Compound	Symmetry	System	Theory	Remark	Result	expt.
SrY5In6	Immm	-	r2SCAN	-	σ_abs/V for a small spherical nanoparticle in water at λ = 400–700 nm 15 μm²/μm³; σ_abs/V for a small spherical nanoparticle in water at λ = 700–1350 nm 4.2 μm²/μm³	-
C6H5IO	P212121	-	r2SCAN+rVV10 shifted to the HSE06 gap	-	photon energy at which the direct absorption coefficient reaches 1 μm⁻¹ 4.61 eV; computed optical absorption onset relative to E_g 0.13 eV; photon energy at which the direct absorption coefficient reaches 10 μm⁻¹ 4.75 eV; absorption coefficient at 589 nm from direct transitions 0.00 per μm; limiting efficiency of a 0.5-micrometre-thick solar cell based on the direct absorption spectrum 0.0 %	-
La2AsS	P4/mmm	-	r2SCAN+rVV10	-	unsigned quadrupole coupling constant (QCC) of S 1.20 MHz; S NQR frequency ν_NQR (highest line) 0.600 MHz	-
Sr6As3P	P2_1/c	-	r2SCAN+rVV10	-	E_hull 50 meV per atom; cohesive energy E_c 3.72 eV per atom; ρ_calc 3.79 g/cc	-
lithium perrhenate (LiReO4)	I-4	-	HSE06	-	computed minimum direct band gap 5.924 eV	-
calcium orthostannate (Ca2SnO4)	Pbam	Ni(Sn), defect formation energy minimized over growth conditions	r2SCAN with HSE06 band edges	further charges may be stable	formation energy with the Fermi level at midgap 1.17 eV	-
RhPtZn4Si2	P-6m2	-	r2SCAN	-	intraband plasma frequency 5.41 eV; root mean square (RMS) electron velocity on the Fermi surface 10.5 ×10⁵ m/s; ρλ 19.1 ×10⁻¹⁶ Ω m²; minimum plasma frequency 1.96 eV; maximum plasma energy ħω_p 6.47 eV; figure of merit ρλ along the optimal transport axis 13.6 ×10⁻¹⁶ Ω m²	-
Rh2CuZn	P4/mmm	-	r2SCAN	-	mean combined spin moment of each Rh atom and the polarization it induces 0.48 μB	-
C14H15NO3S	P21	-	r2SCAN+rVV10 shifted to the HSE06 gap	-	b-axis refractive index at 589 nm 1.75; refractive index n at 31° from [100] (λ = 589 nm) 1.78; n at 589 nm along the indicatrix axis 21° from the crystallographic c axis 1.83	-
calcium dihydrogen diphosphate (CaH2P2O7)	C2/c	Mg(Ca), defect formation energy minimized over growth conditions	r2SCAN with HSE06 band edges	-	formation energy with the Fermi level at midgap 0.38 eV	-
2H-niobium ditelluride	P6_3/mmc	2D sheet, N = 2 layers	rev-vdW-DF2	-	cleaving energy 0.46 J/m²	-
barium metavanadate (BaV2O6)	C2/m	-	r2SCAN	-	static ε_r 14.0	BaV2O6 (phase not stated): static permittivity 11.2 (ceramic, sintered at 550 C for 1 h)
K2MgPuS4	P2/m	-	r2SCAN	-	density of states effective mass for electrons 3.3 mₑ; effective density of states for electrons at T = 300 K 1.5e+20 per cm³; CB1–CB2 separation within the CBM spin channel 0.04 eV; energy of the opposite-spin conduction band minimum above the CBM 1.37 eV; hole mass 1.1 mₑ; hole DOS mass m_dh 1.7 mₑ	-
Au2CdGeTe4	Amm2	-	PBEsol	-	computed E_gap 0.00 eV	-
In3GeO6	Ia-3	-	r2SCAN	-	smallest eigenvalue of the plasma frequency tensor 3.12 eV; E_p,mid/E_p,max of the three principal plasma energies 1; solar absorption efficiency of a flat surface 60 %; visible light transmittance of a film 10 nm thick 96 %; −ε_1/ε_2 at 633 nm 0.00; reflectivity at 633 nm 2 %	-
SrFe2O6	P-31m	-	r2SCAN	not the ground state	heat of formation -1.76 eV per atom	-
Lu2Mn3NiGe4	C222	-	PBEsol	-	mean Ni–neighbor distance (4 nearest neighbors) 2.362 Å	-
HfNb2	Fd-3m	-	r2SCAN	-	heat of formation 0.06 eV per atom	-
Bi3InTa4O16	P1	-	HSE06	-	computed direct band gap 4.33 eV; ρ_calc 9.05 g/cc; energy relative to competing phases 33 meV per atom	-
VNiAl	Cmcm	-	r2SCAN	-	slope of ln(magnetic moment) vs. ln(volume) 5.41; incompressibility K 156 GPa	-
La4Pd12Ag	Im-3m	-	r2SCAN	-	La 5d partial density of states at the Fermi level per eV per La atom 0.27; La 4f partial density of states at the Fermi level per eV per La atom 0.026; Pd 4d partial density of states at the Fermi level per eV per Pd atom 0.072; Ag 4d partial density of states at the Fermi level per eV per Ag atom 0.088	-
Y5Te4S	I4/mmm	-	r2SCAN+rVV10	-	3p orbital population per S atom (occupied states) 4.6; centre of gravity of the occupied S 3p states with respect to the Fermi energy -5.48 eV	-
cubic magnesium ditelluride (110)/rhombohedral barium titanate (11-20)	-	-	r2SCAN+rVV10 with HSE06 band edges	-	hole barrier from MgTe2 into BaTiO3 2.80 eV; electron barrier from BaTiO3 into MgTe2 0.877 eV	-
Na6UMo4O18	P-1	-	r2SCAN	-	bulk elastic modulus 23 GPa	-
MgMnF6	R-3	temperature: 300	Boltzmann equation in r2SCAN+U	-	average phonon linewidth-to-frequency ratio at 300 K from the Boltzmann transport equation with r2SCAN+U 2.00 %; κ_C/(κ_P + κ_C) at T = 300 K (r2SCAN+U phonon BTE) 4.04 %	-
Cs2PaF7	C2/c	conduction-band electrons	r2SCAN with spin–orbit coupling	The electrons are so heavy that they may hop rather than move in bands, which the calculation assumes	maximum PF/τ at 300 K 0.26 ×10¹⁰ W/(m K² s); maximum PF/τ at 600 K 0.39 ×10¹⁰ W/(m K² s); maximum PF/τ at 900 K 0.43 ×10¹⁰ W/(m K² s)	-
MgZn3O4	Cm	-	r2SCAN	-	effective e_33 along the optimum direction 1.36 C/m²; maximum d_33 over all directions 13.4 pC/N; maximum shear piezoelectric charge constant 17.8 pC/N; abs(d_h) 0.8 pC/N; longitudinal piezoelectric g constant maximised over direction 131 mV m/N; largest squared electromechanical coupling coefficient for thickness vibration 10.7 %	-
RhInGe	P-62m	-	HSE06	-	computed E_gap 0.00 eV	-
C6H4CsNO3	P2_1/c	S(O), 4e site (0.3, 0.07, 0.97)	r2SCAN+rVV10 with HSE06 band edges	-	(0/+) CTL above the VBM 0.79 eV; donor ionization energy (0/+) 2.98 eV	-
HfMnGe	P-62m	-	PBEsol	-	heat of formation -0.56 eV per atom	-
Fe3PtNi2	Cmmm	-	EAM (force field)	-	average volume per atom 11.5 Å3/atom	-
Y8PtAs3Te4	R-3m	-	r2SCAN+rVV10	-	centre of gravity of the occupied As 4p states with respect to the Fermi energy -3.11 eV; 5s orbital population per Te atom (occupied states) 1.6; centre of gravity of the occupied Te 5s states with respect to the Fermi energy -12.29 eV; 5p orbital population per Te atom (occupied states) 4.6; centre of gravity of the occupied Te 5p states with respect to the Fermi energy -3.89 eV	-